DFT results

LaFe2AlO6 [P4/mmm]
functional: SevenNet-l3i5 (machine-learned potential)
unit cell volume: 118.5 Å³
number of formula units Z: 1

monoclinic Ge4NF4Cl [Cm, No. 8]
functional: LDA
remark: doubtful: it relaxed to a cell whose proportions differ from the given one's by over 8%
unit cell volume: 331.2 Å³
number of formula units Z: 2

skutterudite IrSb3
functional: r²SCAN
unit cell volume: 811.4 Å³
number of atoms in the cell: 32

triclinic C10H13NOS [P-1, No. 2]
functional: r2SCAN+rVV10
unit cell volume: 484.1 Å³
number of atoms in the cell: 52
volume per atom: 9.310 Å³

monoclinic Ta2O3I4 [C2/m, No. 12]
functional: r2SCAN+D4
unit cell volume (18 atoms): 501.3 Å³

trigonal HfMo3N4 [P-3m1, No. 164]
functional: r²SCAN
unit cell volume (Z = 1): 83.26 Å³

cubic Ba2GaNbO6 [Fm-3m, No. 225]
functional: LDA
unit cell volume (Z = 4): 504.3 Å³

orthorhombic WNiAl [Cmmm, No. 65]
functional: GGA-PBEsol
unit cell volume: 160.8 Å³
number of formula units Z: 4

monoclinic Ge5Si7C4 [Pm, No. 6]
functional: GGA-PBEsol
unit cell volume: 246.0 Å³
number of formula units Z: 1
volume per atom: 15.37 Å³

rhombohedral In4Cd3 [R-3m, No. 166]
functional: GGA-PBEsol
remark: doubtful: it relaxed to a cell whose proportions differ from the given one's by over 8%
unit cell volume (hexagonal axes): 503.2 Å³
number of atoms in the cell: 21

rhombohedral Nb2W5 [R-3m, No. 166]
functional: GGA-PBEsol
unit cell volume (hexagonal axes, Z = 3): 339.0 Å³

orthorhombic CsK4Cl5 [Immm, No. 71]
functional: r2SCAN+D4
unit cell volume: 665.7 Å³
number of formula units Z: 2
volume per atom: 33.28 Å³

Sc3Cu [Immm]
functional: r²SCAN
unit cell volume (Z = 2): 166.5 Å³

orthorhombic ZrWTi2Si4 [Pmmm, No. 47]
functional: PET-OMat-S (machine-learned potential)
unit cell volume (Z = 1): 124.4 Å³

hexagonal Hf6Sn2Ge [P-62m, No. 189]
functional: r²SCAN
unit cell volume (9 atoms): 190.1 Å³
volume per atom: 21.12 Å³

Al2PSb [R3m]
functional: PET-MAD-S 1.6 (machine-learned potential)
unit cell volume (hexagonal axes): 297.5 Å³
number of atoms in the cell: 12
volume per atom: 24.79 Å³

TaCo2As2 [P-3m1]
functional: HSE
unit cell volume: 71.95 Å³
number of formula units Z: 1

tetragonal Mn5Fe2S8 [P-42m, No. 111]
functional: r2SCAN+rVV10
unit cell volume (Z = 1): 314.5 Å³
volume per atom: 20.97 Å³

Ag2MgGeSe4 [I-42m]
functional: HSE
unit cell volume (Z = 2): 417.1 Å³

triclinic C16H4Cl4N4 [P-1, No. 2]
functional: HSE06+D3
unit cell volume: 368.8 Å³
number of atoms in the cell: 28

monoclinic LiFeAl2O6 [C2/m, No. 12]
functional: GGA-PBEsol
remark: not the ground state
unit cell volume (Z = 2): 201.8 Å³

tetragonal Tl2MnPdF6 [P4/mmm, No. 123]
functional: HSE
unit cell volume (10 atoms): 159.5 Å³
volume per atom: 15.95 Å³

rhombohedral AuPO2 [R-3m, No. 166]
functional: GGA-PBEsol
unit cell volume (hexagonal axes, 12 atoms): 154.2 Å³

cubic MnAl [Pm-3m, No. 221]
functional: GGA-PBEsol
unit cell volume (2 atoms): 24.72 Å³
volume per atom: 12.36 Å³